Computed values

crystal & space group & system & method & magnetic moment per atom [μ_B/atom] \\
\hline
MnRuPtAl & F-43m & - & r²SCAN & 0.00 \\
CaNb$_{3}$In$_{2}$ & P4/mmm, No. 123 & - & r²SCAN & 0.00 \\
rhombohedral CsHg₂UI₆ & R3̄, No. 148 & - & r2SCAN+U & 0.00 \\
Zn$_{2}$Cr$_{3}$O$_{8}$ (100) & C2/m, No. 12 & slab thickness = 4.7 Å & HSE & 0.46 \\
FeIr$_{2}$Rh & I$\bar{4}$m2, No. 119 & at 2 gigapascals & HSE & 0.99 \\
RbBa$_{2}$NpO$_{5}$ & Immm, No. 71 & - & r²SCAN & 0.00 \\
wurtz-stannite Cu$_{2}$CdSiS$_{4}$ & - & - & HSE & 0.00 \\
RbPdIrO$_{6}$ & P312, No. 149 & - & r²SCAN & 0.22 \\